Simulation summary

| crystal | space group | functional | result |
|---|---|---|---|
| triclinic FeMo$_{2}$O$_{10}$ | P$\bar{1}$, triclinic | r2SCAN+rVV10 | stiffness coefficient c$_{24}$ 2.2 GPa; stiffness coefficient c$_{25}$ 0.6 GPa; stiffness coefficient c$_{26}$ 5.6 GPa; stiffness coefficient c$_{34}$ 9.0 GPa; stiffness coefficient c$_{35}$ -2.7 GPa; stiffness coefficient c$_{36}$ 4.1 GPa |
| tetragonal BiLaS | P4/nmm, tetragonal | r2SCAN+rVV10 | stiffness coefficient c$_{11}$ 129 GPa; stiffness coefficient c$_{12}$ 67.1 GPa; stiffness coefficient c$_{13}$ 25.1 GPa; stiffness coefficient c$_{33}$ 130 GPa; stiffness coefficient c$_{44}$ 31.7 GPa; stiffness coefficient c$_{66}$ 68.7 GPa |
| In3AsS3 | Cm | r2SCAN+rVV10 | stiffness coefficient c$_{44}$ 19.4 GPa; stiffness coefficient c$_{55}$ 10.9 GPa; stiffness coefficient c$_{66}$ 10.7 GPa; stiffness coefficient c$_{15}$ 0.3 GPa; stiffness coefficient c$_{25}$ 1.0 GPa; stiffness coefficient c$_{35}$ -12.0 GPa |
| CePdBi | F-43m | r2SCAN+rVV10 and HSE06 | stiffness coefficient c$_{11}$ 140 GPa; stiffness coefficient c$_{12}$ 51.3 GPa; stiffness coefficient c$_{44}$ 32.5 GPa |
| Zr2AgGa3 | Cm | r2SCAN | stiffness coefficient c$_{44}$ 89.5 GPa; stiffness coefficient c$_{55}$ 58.5 GPa; stiffness coefficient c$_{66}$ 73.7 GPa; stiffness coefficient c$_{15}$ 1.9 GPa; stiffness coefficient c$_{25}$ 8.1 GPa; stiffness coefficient c$_{35}$ -5.5 GPa |
| Sr2P2TeO9 | P-1 | r2SCAN | stiffness coefficient c$_{44}$ 40.3 GPa; stiffness coefficient c$_{55}$ 36.2 GPa; stiffness coefficient c$_{66}$ 14.9 GPa; stiffness coefficient c$_{14}$ 3.2 GPa; stiffness coefficient c$_{15}$ -2.3 GPa; stiffness coefficient c$_{16}$ 2.6 GPa |
| monoclinic CaGeTe$_{2}$ | Pm, monoclinic | r2SCAN+rVV10 | stiffness coefficient c$_{46}$ 3.0 GPa |
| Mg4TaNb3N8 | R-3m | r2SCAN | stiffness coefficient c$_{11}$ 485 GPa; stiffness coefficient c$_{12}$ 121 GPa; stiffness coefficient c$_{13}$ 102 GPa; stiffness coefficient c$_{33}$ 437 GPa; stiffness coefficient c$_{44}$ 129 GPa; stiffness coefficient c$_{14}$ -5.5 GPa |
| cubic Ru$_{2}$NbY | Fm$\bar{3}$m, cubic | r2SCAN | stiffness coefficient c$_{11}$ 330 GPa; stiffness coefficient c$_{12}$ 106 GPa; stiffness coefficient c$_{44}$ 47.7 GPa |
| Au2HfIn | Fm-3m | r2SCAN | stiffness coefficient c$_{11}$ 154 GPa; stiffness coefficient c$_{12}$ 141 GPa; stiffness coefficient c$_{44}$ 58.8 GPa |
| orthorhombic ZnTa$_{2}$O$_{6}$ (zinc tantalate) | Imm2, orthorhombic | r2SCAN | stiffness coefficient c$_{44}$ 80.0 GPa; stiffness coefficient c$_{55}$ 77.9 GPa; stiffness coefficient c$_{66}$ 33.0 GPa |
| orthorhombic Zn$_{2}$RhLa | Cmcm, orthorhombic | r2SCAN | stiffness coefficient c$_{11}$ 123 GPa; stiffness coefficient c$_{12}$ 52.1 GPa; stiffness coefficient c$_{13}$ 97.7 GPa; stiffness coefficient c$_{22}$ 112 GPa; stiffness coefficient c$_{23}$ 48.7 GPa; stiffness coefficient c$_{33}$ 89.5 GPa |